PBEsol gives monoclinic Hg2Pb4S3Se2Te in C2 a mean distance from the Pb site to its 4 nearest neighbours of 2.987 Å.